First-principles data

Task: estimate the r2SCAN meta-GGA result for GaCuLa2 (space group P4/mmm).
Answer: zz component of the La electric-field-gradient tensor in its principal axis system -2.43 ×10²¹ V/m², La-site field-gradient asymmetry parameter 0.00, absolute value of eQV_zz/h at the lanthanum nucleus 12.1 MHz, highest NQR transition frequency for La 2.60 MHz, zz component of the Cu electric-field-gradient tensor in its principal axis system -0.24 ×10²¹ V/m² and Cu-site field-gradient asymmetry parameter 0.00

Task: estimate the r2SCAN+rVV10 result for C38H24Co2N6O10 (space group P-1).
Answer: zz component of the Co electric-field-gradient tensor in its principal axis system -17.2 ×10²¹ V/m², Co-site field-gradient asymmetry parameter 0.21, absolute value of eQV_zz/h at the cobalt nucleus 175 MHz and highest NQR transition frequency for Co 37.3 MHz

Q: What does r2SCAN meta-GGA give for TiFeIr2 (space group P4/mmm)?
A: The zz component of the Ti electric-field-gradient tensor in its principal axis system is -1.22 ×10²¹ V/m², the Ti-site field-gradient asymmetry parameter is 0.00, the absolute value of eQV_zz/h at the titanium nucleus is 7.27 MHz, the highest NQR transition frequency for Ti is 1.56 MHz, the zz component of the Fe electric-field-gradient tensor in its principal axis system is 2.30 ×10²¹ V/m² and the Fe-site field-gradient asymmetry parameter is 0.00.

Task: estimate the r2SCAN meta-GGA result for Y6CTe3S2 (space group C2/m).
Answer: zz component of the C electric-field-gradient tensor in its principal axis system 0.08 ×10²¹ V/m², C-site field-gradient asymmetry parameter 0.08, zz component of the S electric-field-gradient tensor in its principal axis system -1.26 ×10²¹ V/m², S-site field-gradient asymmetry parameter 0.11, absolute value of eQV_zz/h at the sulfur nucleus 2.12 MHz and highest NQR transition frequency for S 1.06 MHz

Task: estimate the r2SCAN meta-GGA result for Pt6Rh2Nb (space group C2/m).
Answer: zz component of the Nb electric-field-gradient tensor in its principal axis system 0.58 ×10²¹ V/m², Nb-site field-gradient asymmetry parameter 0.89, absolute value of eQV_zz/h at the niobium nucleus 4.45 MHz, highest NQR transition frequency for Nb 0.692 MHz and zz component of the Rh electric-field-gradient tensor in its principal axis system 1.78 ×10²¹ V/m²

Q: What does r2SCAN meta-GGA give for MoWSc2C3 (space group Cm)?
A: The zz component of the W electric-field-gradient tensor in its principal axis system is -42.3 ×10²¹ V/m², the W-site field-gradient asymmetry parameter is 0.44, the zz component of the Mo electric-field-gradient tensor in its principal axis system is -16.3 ×10²¹ V/m², the Mo-site field-gradient asymmetry parameter is 0.53, the absolute value of eQV_zz/h at the molybdenum nucleus is 8.67 MHz and the highest NQR transition frequency for Mo is 2.48 MHz.

Q: What does r2SCAN+rVV10 give for YLaSe3 (space group Pnma)?
A: The zz component of the La electric-field-gradient tensor in its principal axis system is -7.43 ×10²¹ V/m², the La-site field-gradient asymmetry parameter is 0.21, the absolute value of eQV_zz/h at the lanthanum nucleus is 37.0 MHz, the highest NQR transition frequency for La is 7.89 MHz, the zz component of the Y electric-field-gradient tensor in its principal axis system is -2.59 ×10²¹ V/m² and the Y-site field-gradient asymmetry parameter is 0.82.

Task: estimate the r2SCAN meta-GGA result for RhMoTi3 (space group Cmcm).
Answer: zz component of the Mo electric-field-gradient tensor in its principal axis system -1.58 ×10²¹ V/m², Mo-site field-gradient asymmetry parameter 0.64, absolute value of eQV_zz/h at the molybdenum nucleus 0.838 MHz, highest NQR transition frequency for Mo 0.235 MHz, zz component of the Rh electric-field-gradient tensor in its principal axis system 1.13 ×10²¹ V/m² and Rh-site field-gradient asymmetry parameter 0.60

Task: estimate the r2SCAN meta-GGA result for Ru9VNb2 (space group P4/mmm).
Answer: zz component of the Nb electric-field-gradient tensor in its principal axis system -0.36 ×10²¹ V/m², Nb-site field-gradient asymmetry parameter 0.00, absolute value of eQV_zz/h at the niobium nucleus 2.77 MHz and highest NQR transition frequency for Nb 0.462 MHz

Q: What does r2SCAN meta-GGA give for TiTlCs2OF5 (space group I4mm)?
A: The zz component of the Ti electric-field-gradient tensor in its principal axis system is -7.00 ×10²¹ V/m², the Ti-site field-gradient asymmetry parameter is 0.00, the absolute value of eQV_zz/h at the titanium nucleus is 41.8 MHz, the highest NQR transition frequency for Ti is 8.96 MHz, the zz component of the O electric-field-gradient tensor in its principal axis system is -1.67 ×10²¹ V/m² and the O-site field-gradient asymmetry parameter is 0.00.

Q: What does r2SCAN+U give for MgCr3S6O24 (space group R3)?
A: The zz component of the Mg electric-field-gradient tensor in its principal axis system is 0.145 ×10²¹ V/m², the Mg-site field-gradient asymmetry parameter is 0.00, the absolute value of eQV_zz/h at the magnesium nucleus is 0.700 MHz and the highest NQR transition frequency for Mg is 0.210 MHz.

Q: What does r2SCAN meta-GGA give for Ni4Al (space group Imma)?
A: The zz component of the Al electric-field-gradient tensor in its principal axis system is 0.71 ×10²¹ V/m², the Al-site field-gradient asymmetry parameter is 0.91, the absolute value of eQV_zz/h at the aluminum nucleus is 2.52 MHz and the highest NQR transition frequency for Al is 0.676 MHz.